{"compound": "tetragonal NaIF4", "space_group": "I4/mcm", "method": "r2SCAN", "mean net atomic charge of Na from Bader analysis [e]": 0.93, "mean net atomic charge of I from Bader analysis [e]": 1.92, "mean net atomic charge of F from Bader analysis [e]": -0.71}
{"compound": "tetragonal LaRhGeF", "space_group": "P4/nmm", "method": "r2SCAN", "modulus of rigidity (G) [GPa]": 56.9, "modulus of elasticity [GPa]": 146, "Poisson's ratio": 0.28, "D_calc [g/cm3]": 7.65, "inverse volume compressibility [GPa]": 109, "universal anisotropy": 0.51}
{"compound": "hexagonal yttrium cobalt aluminum germanide (Y3CoAl3Ge2)", "space_group": "P-62m", "method": "r2SCAN", "remark": "metallic, and in good metals electrons carry most of the heat", "bulk-to-shear modulus ratio": 1.30, "P-wave velocity V_P [km/s]": 6.08, "transverse speed of sound [km/s]": 3.75, "Debye velocity [km/s]": 4.13, "Debye temperature [K]": 460, "amorphous limit of the lattice thermal conductivity [W m⁻¹ K⁻¹]": 1.1}
{"compound": "tetragonal USbTe", "space_group": "I4/mmm", "method": "r2SCAN", "formation energy from the elements [eV per atom]": -0.93}
{"compound": "tetragonal Cu-Pb compound Cu7Pb", "space_group": "I4/mmm", "method": "PBEsol", "elastic stiffness coefficient c33 [GPa]": 142.8, "elastic stiffness coefficient c44 [GPa]": 49.45, "isotropic Poisson ratio (VRH)": 0.391, "longitudinal wave speed c_L in a polycrystal [km/s]": 4.094, "polycrystalline transverse sound velocity [km/s]": 1.734, "elastic-constant Debye temperature T_D [K]": 247.9}
{"compound": "cubic Ta-Ni compound TaNi3", "space_group": "Pm-3m", "method": "PBEsol", "frequency of the lowest Γ-point optical mode (negative values denote imaginary frequencies) [cm⁻¹]": 144.5}
{"compound": "In3P2Sb", "space_group": "I-4m2", "system": "at 3 GPa", "method": "PET-OMAD-S (machine-learned potential)", "κ_l,avg (300 K) [W m⁻¹ K⁻¹]": 8.654, "κ_L perpendicular to c at room temperature [W m⁻¹ K⁻¹]": 10.24, "orientation-averaged phonon thermal conductivity at room temperature for isotopically pure material [W m⁻¹ K⁻¹]": 8.679}
{"compound": "triclinic La2Si2O7", "space_group": "P1", "system": "Fe_La defect, site at 0.06 0.53 0.48, multiplicity 1, Wyckoff letter a", "method": "r2SCAN with HSE06 band edges", "remark": "further charges may be stable", "zero-phonon line (ZPL) for electron capture at q = 0 [eV]": 3.40, "relaxation energy E_rel (electron capture, initial charge 0) [eV]": 1.22, "mean energy of the phonons coupled to electron capture by a center of charge 0 [meV]": 71, "lower limit of the Huang-Rhys parameter for electron capture at q = 0": 17.3, "classical ΔE_b for nonradiative electron capture at charge 0 [eV]": 0.97, "PL band maximum ħω_max for radiative capture of a CBM electron in charge state 0 [eV]": 2.18}